Simulation summary

Pd-Ni compound PdNi6 (Immm, orthorhombic) by PET-OMat-S (machine-learned potential) -> unit-cell volume (Z = 2) 160.8 Å³
ZnC4H4S4 (C2, monoclinic) by r2SCAN -> volume of the conventional unit cell (Z = 2) 435.6 Å³